First-principles data

Q: What does r²SCAN shifted to the HSE06 gap give for BaLa7Mg5Nb3O24 (P1)?
A: The n∞ is 2.09, the optical permittivity ε_opt is 4.35, the refractive index at a wavelength of 589 nm is 2.13, the zero-frequency electronic birefringence Δn(0) is 0.043, the refractive-index anisotropy at 589 nm is 0.045 and the Abbe number is 33.

Task: estimate the r²SCAN+rVV10 shifted to the HSE06 gap result for C12H16N4Na (C2/c).
Answer: n∞ 1.87, optical permittivity ε_opt 3.49 and refractive index at a wavelength of 589 nm 2.11

Q: What does r²SCAN+rVV10 shifted to the HSE06 gap give for Ag2CeCs2Se4 (C2/m)?
A: The n∞ is 2.51, the optical permittivity ε_opt is 6.29, the refractive index at a wavelength of 589 nm is 2.70, the zero-frequency electronic birefringence Δn(0) is 0.341, the refractive-index anisotropy at 589 nm is 0.438 and the direct absorption onset at α = 1 μm⁻¹ is 1.49 eV.

Q: What does r²SCAN shifted to the HSE06 gap give for NpPtCs2O6 (I4/mmm)?
A: The n∞ is 2.32, the optical permittivity ε_opt is 5.36, the refractive index at a wavelength of 589 nm is 3.09, the zero-frequency electronic birefringence Δn(0) is 0.671, the refractive-index anisotropy at 589 nm is 1.798 and the direct absorption onset at α = 1 μm⁻¹ is 2.04 eV.

Q: What does r²SCAN shifted to the HSE06 gap give for TiLi2Na2S4 (I-42m)?
A: The n∞ is 1.94, the optical permittivity ε_opt is 3.77, the refractive index at a wavelength of 589 nm is 2.03, the zero-frequency electronic birefringence Δn(0) is 0.040, the refractive-index anisotropy at 589 nm is 0.049 and the Abbe number is 14.

Task: estimate the r²SCAN shifted to the HSE06 gap result for ReKF5 (C2/c).
Answer: n∞ 1.47, optical permittivity ε_opt 2.15, refractive index at a wavelength of 589 nm 1.48, zero-frequency electronic birefringence Δn(0) 0.018, refractive-index anisotropy at 589 nm 0.036 and Abbe number 34

Q: What does r²SCAN shifted to the HSE06 gap give for AlCs3O3 (P21/c)?
A: The n∞ is 1.75, the optical permittivity ε_opt is 3.07, the refractive index at a wavelength of 589 nm is 1.78, the zero-frequency electronic birefringence Δn(0) is 0.031, the refractive-index anisotropy at 589 nm is 0.037 and the Abbe number is 31.

Q: What does r²SCAN shifted to the HSE06 gap give for T-YTaO4 (I41/a)?
A: The n∞ is 2.02, the optical permittivity ε_opt is 4.08, the refractive index at a wavelength of 589 nm is 2.05, the zero-frequency electronic birefringence Δn(0) is 0.060, the refractive-index anisotropy at 589 nm is 0.064 and the Abbe number is 46.

Task: estimate the r²SCAN shifted to the HSE06 gap+SOC result for AcTeCl (P4/nmm).
Answer: n∞ 2.52, optical permittivity ε_opt 6.35, refractive index at a wavelength of 589 nm 2.72, zero-frequency electronic birefringence Δn(0) 0.142, refractive-index anisotropy at 589 nm 0.226 and direct absorption onset at α = 1 μm⁻¹ 2.04 eV

Task: estimate the r²SCAN shifted to the HSE06 gap result for Rh2TaYSb2 (Pmn21).
Answer: n∞ 3.90, optical permittivity ε_opt 15.2, refractive index at a wavelength of 589 nm 5.18, zero-frequency electronic birefringence Δn(0) 0.034, refractive-index anisotropy at 589 nm 0.256 and direct absorption onset at α = 1 μm⁻¹ 1.77 eV

Task: estimate the r²SCAN+U shifted to the HSE06 gap result for pyrochlore Mn2Tm2O7 (remark: 4f levels left out).
Answer: n∞ 2.41, optical permittivity ε_opt 5.79, refractive index at a wavelength of 589 nm 2.58, direct absorption onset at α = 1 μm⁻¹ 2.79 eV, computed optical absorption onset relative to Eg 0.05 eV and direct absorption onset at α = 10 μm⁻¹ 3.31 eV

Q: What does r²SCAN+rVV10 shifted to the HSE06 gap give for Ta4InTe6Se2 (Imm2)?
A: The n∞ is 3.71, the optical permittivity ε_opt is 13.7, the refractive index at a wavelength of 589 nm is 3.41, the zero-frequency electronic birefringence Δn(0) is 0.163, the refractive-index anisotropy at 589 nm is 0.538 and the direct absorption onset at α = 1 μm⁻¹ is 1.06 eV.

Q: What does r²SCAN shifted to the HSE06 gap give for CaIrB2O6 (R-3)?
A: The n∞ is 2.14, the optical permittivity ε_opt is 4.58, the zero-frequency electronic birefringence Δn(0) is 0.259, the refractive-index anisotropy at 589 nm is 1.141 and the direct absorption onset at α = 1 μm⁻¹ is 1.93 eV.

Task: estimate the r²SCAN+rVV10 shifted to the HSE06 gap result for C22H12MnO8 (P-1).
Answer: n∞ 1.85, optical permittivity ε_opt 3.42, refractive index at a wavelength of 589 nm 1.91, zero-frequency electronic birefringence Δn(0) 0.469, refractive-index anisotropy at 589 nm 0.552 and Abbe number 18

Q: What does r²SCAN+U shifted to the HSE06 gap give for Mn2O3F (Amm2)?
A: The n∞ is 2.51, the optical permittivity ε_opt is 6.28, the refractive index at a wavelength of 589 nm is 2.95, the zero-frequency electronic birefringence Δn(0) is 0.072, the refractive-index anisotropy at 589 nm is 0.622 and the direct absorption onset at α = 1 μm⁻¹ is 2.33 eV.

Q: What does r²SCAN+U shifted to the HSE06 gap give for CoAgF4 (Cmmm)?
A: The n∞ is 1.93, the optical permittivity ε_opt is 3.74, the refractive index at a wavelength of 589 nm is 2.47, the zero-frequency electronic birefringence Δn(0) is 0.647, the refractive-index anisotropy at 589 nm is 1.596 and the direct absorption onset at α = 1 μm⁻¹ is 2.23 eV.

Task: estimate the r²SCAN shifted to the HSE06 gap+SOC result for U5Rb4O16Cl2 (P21/c).
Answer: n∞ 1.86, optical permittivity ε_opt 3.48, refractive index at a wavelength of 589 nm 1.91, zero-frequency electronic birefringence Δn(0) 0.017, refractive-index anisotropy at 589 nm 0.022 and Abbe number 24

Task: estimate the r²SCAN+rVV10 shifted to the HSE06 gap result for SrBa2As2 (P-3m1).
Answer: n∞ 2.86, optical permittivity ε_opt 8.19, refractive index at a wavelength of 589 nm 3.20, zero-frequency electronic birefringence Δn(0) 0.129, refractive-index anisotropy at 589 nm 0.269 and direct absorption onset at α = 1 μm⁻¹ 1.32 eV

Q: What does r²SCAN shifted to the HSE06 gap give for ReBaO4F (C2/m)?
A: The n∞ is 1.73, the optical permittivity ε_opt is 2.98, the refractive index at a wavelength of 589 nm is 1.76, the zero-frequency electronic birefringence Δn(0) is 0.028, the refractive-index anisotropy at 589 nm is 0.029 and the Abbe number is 32.

Task: estimate the r²SCAN+U shifted to the HSE06 gap result for Ga7Fe9O24 (P1).
Answer: n∞ 2.11, optical permittivity ε_opt 4.44, refractive index at a wavelength of 589 nm 2.19, zero-frequency electronic birefringence Δn(0) 0.063, refractive-index anisotropy at 589 nm 0.073 and Abbe number 17

Task: estimate the r²SCAN shifted to the HSE06 gap result for PuP2IO8 (C2/m).
Answer: n∞ 1.87, optical permittivity ε_opt 3.49, refractive index at a wavelength of 589 nm 1.88, zero-frequency electronic birefringence Δn(0) 0.477, refractive-index anisotropy at 589 nm 0.898 and direct absorption onset at α = 1 μm⁻¹ 1.59 eV

Q: What does r²SCAN shifted to the HSE06 gap give for CrTl2O4 (C2/m)?
A: The n∞ is 2.26, the optical permittivity ε_opt is 5.13, the refractive index at a wavelength of 589 nm is 2.39, the zero-frequency electronic birefringence Δn(0) is 0.083, the refractive-index anisotropy at 589 nm is 0.123 and the Abbe number is 12.

Q: What does r²SCAN+rVV10 shifted to the HSE06 gap give for C20H8F6O6 (P-1)?
A: The n∞ is 1.72, the optical permittivity ε_opt is 2.96, the refractive index at a wavelength of 589 nm is 1.76, the zero-frequency electronic birefringence Δn(0) is 0.488, the refractive-index anisotropy at 589 nm is 0.549 and the Abbe number is 24.

Q: What does r²SCAN+U shifted to the HSE06 gap give for β-TiNaP2O7?
A: The n∞ is 1.66, the optical permittivity ε_opt is 2.75, the refractive index at a wavelength of 589 nm is 1.68, the zero-frequency electronic birefringence Δn(0) is 0.028, the refractive-index anisotropy at 589 nm is 0.030 and the Abbe number is 45.

Task: estimate the r²SCAN shifted to the HSE06 gap result for PdYF5 (P-1).
Answer: n∞ 1.54, optical permittivity ε_opt 2.36, refractive index at a wavelength of 589 nm 1.55, zero-frequency electronic birefringence Δn(0) 0.096, refractive-index anisotropy at 589 nm 0.103 and Abbe number 47

Q: What does r²SCAN+rVV10 shifted to the HSE06 gap give for ULa2Cs3S6 (C2/m)?
A: The n∞ is 2.37, the optical permittivity ε_opt is 5.60, the refractive index at a wavelength of 589 nm is 2.08, the zero-frequency electronic birefringence Δn(0) is 0.322, the refractive-index anisotropy at 589 nm is 0.173 and the direct absorption onset at α = 1 μm⁻¹ is 0.94 eV.

Task: estimate the r²SCAN shifted to the HSE06 gap result for Y2LiRbO4 (Cmcm).
Answer: n∞ 1.83, optical permittivity ε_opt 3.36, refractive index at a wavelength of 589 nm 1.86, zero-frequency electronic birefringence Δn(0) 0.028, refractive-index anisotropy at 589 nm 0.031 and Abbe number 44

Task: estimate the r²SCAN+rVV10 shifted to the HSE06 gap result for ZrBeBa2S5 (Cmc21).
Answer: n∞ 2.41, optical permittivity ε_opt 5.82, refractive index at a wavelength of 589 nm 2.62, zero-frequency electronic birefringence Δn(0) 0.147, refractive-index anisotropy at 589 nm 0.237 and direct absorption onset at α = 1 μm⁻¹ 2.59 eV

Q: What does r²SCAN shifted to the HSE06 gap give for NaKGeO3 (Pna21)?
A: The n∞ is 1.64, the optical permittivity ε_opt is 2.67, the refractive index at a wavelength of 589 nm is 1.65, the zero-frequency electronic birefringence Δn(0) is 0.045, the refractive-index anisotropy at 589 nm is 0.047 and the Abbe number is 47.

Q: What does r²SCAN shifted to the HSE06 gap give for PdCu2F8 (P21/c)?
A: The n∞ is 1.94, the optical permittivity ε_opt is 3.78, the refractive index at a wavelength of 589 nm is 2.09, the zero-frequency electronic birefringence Δn(0) is 0.103, the refractive-index anisotropy at 589 nm is 0.156 and the Abbe number is 6.6.

Task: estimate the r²SCAN+U shifted to the HSE06 gap result for Mo3Ca2O8 (P-1).
Answer: n∞ 2.17, optical permittivity ε_opt 4.72, refractive index at a wavelength of 589 nm 2.34, zero-frequency electronic birefringence Δn(0) 0.270, refractive-index anisotropy at 589 nm 0.554 and direct absorption onset at α = 1 μm⁻¹ 1.94 eV

Q: What does r²SCAN+rVV10 shifted to the HSE06 gap give for SnRb2S3 (C2/m)?
A: The n∞ is 1.98, the optical permittivity ε_opt is 3.90, the refractive index at a wavelength of 589 nm is 2.05, the zero-frequency electronic birefringence Δn(0) is 0.113, the refractive-index anisotropy at 589 nm is 0.129 and the Abbe number is 16.